First-principles data

Calculations on BaSn2As2 (R-3m) with vdW-DF3-opt2 yield a unit cell volume (hexagonal axes) of 444.1 Å³ and a number of atoms in the cell of 15.

With r²SCAN, we obtain for CoNi3B4 (Cm) a unit cell volume of 125.2 Å³, a number of atoms in the cell of 16 and a volume per atom of 7.823 Å³.